Simulation summary

Task: estimate the DFT (PBE) result for alpha-elemental tin.
Answer: unit cell volume 294.8 Å³, number of atoms in the cell 8 and volume per atom 36.84 Å³

Q: What does DFT (r2SCAN) give for BaY₂Hf₄Se₁₂ (space group C2/m)?
A: The unit cell volume is 1130 Å³ and the number of formula units Z is 2.

Q: What does DFT (PBEsol) give for VSiGe (space group P3₂12)?
A: The unit cell volume (9 atoms) is 119.8 Å³.

Q: What does hybrid DFT (HSE06) give for HfMoO₅ (space group C2/c) (remark: doubtful: it relaxed to a cell whose proportions differ from the given one's by over 8%)?
A: The unit cell volume is 481.9 Å³, the number of formula units Z is 4 and the volume per atom is 17.21 Å³.

Q: What does r2SCAN+rVV10 give for cubic perovskite calcium hafnium oxide?
A: The unit cell volume is 67.55 Å³, the number of formula units Z is 1 and the volume per atom is 13.51 Å³.

Q: What does DFT (r2SCAN) give for LaPdPb (space group P6₃mc)?
A: The unit cell volume is 154.0 Å³ and the number of formula units Z is 2.

Task: estimate the DFT (PBEsol) result for Ta5Ge (space group Cmmm).
Answer: unit cell volume (12 atoms) 206.1 Å³ and volume per atom 17.17 Å³

Task: estimate the PET-OMAD-S (machine-learned potential) result for Ir2HgGa (space group P42/mmc).
Answer: unit cell volume (16 atoms) 244.3 Å³

Q: What does DFT (r2SCAN) give for InAl (space group R3̄m)?
A: The unit cell volume (hexagonal axes) is 128.0 Å³, the number of formula units Z is 3 and the volume per atom is 21.33 Å³.

Task: estimate the r2SCAN+D3(BJ) result for ordered Mg₀.₂Hg₀.₈Se₀.₈Te₀.₂ (space group I4̄m2).
Answer: unit cell volume 589.6 Å³ and number of atoms in the cell 20

Task: estimate the hybrid DFT (HSE06) result for GeHfO₃ (space group R3m).
Answer: unit cell volume (hexagonal axes) 208.8 Å³, number of atoms in the cell 15 and volume per atom 13.92 Å³

Task: estimate the DFT (PBE) result for Lu₄P₂O₃ (space group P6̄m2).
Answer: unit cell volume 155.0 Å³ and number of atoms in the cell 9

Task: estimate the r2SCAN+rVV10 result for Li₄ZnGe₂Te₃S₄ (space group C2).
Answer: unit cell volume 654.9 Å³ and number of atoms in the cell 28

Q: What does DFT (r2SCAN) give for Au₁₂Zn₃Cu (space group Im3̄m)?
A: The unit cell volume is 530.1 Å³, the number of formula units Z is 2 and the volume per atom is 16.56 Å³.

Q: What does DFT (r2SCAN) give for CuRh₃O₆ (space group Cmmm)?
A: The unit cell volume (20 atoms) is 217.4 Å³.

Task: estimate the PBE+D3 result for L12 LaSn3 (space group Pm-3m).
Answer: unit cell volume (4 atoms) 111.1 Å³ and volume per atom 27.78 Å³

Q: What does SevenNet-0 (machine-learned potential) give for Fe₁₄CoNi (space group I4/mmm)?
A: The unit cell volume (Z = 2) is 367.9 Å³.

Q: What does DFT (r2SCAN) give for V₁₂NiSn₃ (space group Pmmm)?
A: The unit cell volume (16 atoms) is 238.4 Å³.

Q: What does hybrid DFT (HSE06) give for barium hexagallate (BaGa₁₂O₁₉) (space group P6₃mc)?
A: The unit cell volume (64 atoms) is 672.6 Å³.

Q: What does MEAM (force field) give for FeNi3 (space group Fm-3m)?
A: The unit cell volume is 180.4 Å³, the number of formula units Z is 4 and the volume per atom is 11.28 Å³.

Q: What does DFT (r2SCAN) give for Ca₆Cu₂Sn₇ (space group C2/m)?
A: The unit cell volume is 799.2 Å³, the number of atoms in the cell is 30 and the volume per atom is 26.64 Å³.

Task: estimate the r2SCAN+rVV10 result for Sr3Bi2O (space group Cmcm).
Answer: unit cell volume 733.9 Å³, number of atoms in the cell 24 and volume per atom 30.58 Å³

Task: estimate the DFT (PBEsol) result for W₃Ta (space group Pmm2).
Answer: unit cell volume (8 atoms) 131.2 Å³

Q: What does DFT (r2SCAN) give for CaRhAs (space group P2₁3)?
A: The unit cell volume is 258.1 Å³, the number of formula units Z is 4 and the volume per atom is 21.51 Å³.

Task: estimate the DFT (r2SCAN) result for LaRhO3 (space group Pnma).
Answer: unit cell volume 250.7 Å³ and number of atoms in the cell 20

Q: What does PET-OMat-S (machine-learned potential) give for Pt₂PdSn₆ (space group P3̄m1)?
A: The unit cell volume (9 atoms) is 210.8 Å³.

Q: What does GAM give for Zr₂MnIr₂CuAl₂ (space group Fmm2)?
A: The unit cell volume is 981.7 Å³ and the number of formula units Z is 8.

Q: What does DFT (r2SCAN) give for Ni₅Zn₂Sb (space group I4/mmm)?
A: The unit cell volume is 193.3 Å³ and the number of atoms in the cell is 16.

Q: What does PET-OMat-S (machine-learned potential) give for GeTiO3 (space group R-3)?
A: The unit cell volume (hexagonal axes) is 436.2 Å³, the number of formula units Z is 6 and the volume per atom is 14.54 Å³.

Q: What does SevenNet-l3i5 (machine-learned potential) give for wolframite InTaO4 (space group P2/c)?
A: The unit cell volume is 150.4 Å³ and the number of atoms in the cell is 12.

Q: What does AM05 give for Na2Mg(CO3)2 (space group R-3)?
A: The unit cell volume (hexagonal axes) is 353.1 Å³ and the number of formula units Z is 3.

Task: estimate the SevenNet-l3i5 (machine-learned potential) result for ZrMoNi₆ (space group Pmm2).
Answer: unit cell volume (8 atoms) 99.85 Å³ and volume per atom 12.48 Å³